Computed values

Crystal & Theory & Interface energy [J/m²] \\
\hline
MgY in contact with SiGe(001) & DFT-r2SCAN & -1.14 \\
CuAl in contact with InGaAs2(001) & DFT-r2SCAN & 0.83 \\
LuB2 on 6H-SiC(0001) & DFT-r2SCAN & 1.14 \\
lithium in contact with cadmium telluride (001) & DFT-r2SCAN & -3.09 \\
niobium monoxide in contact with AlGaSb2(110) & DFT-r2SCAN & -0.34 \\
trichromium silicide in contact with boron arsenide (001) & DFT-r2SCAN & 1.73 \\
HfRh3 in contact with 4H-SiC(000-1) & DFT-r2SCAN & 0.73 \\
HfPd3 in contact with aluminum phosphide (001) & DFT-r2SCAN & 1.28 \\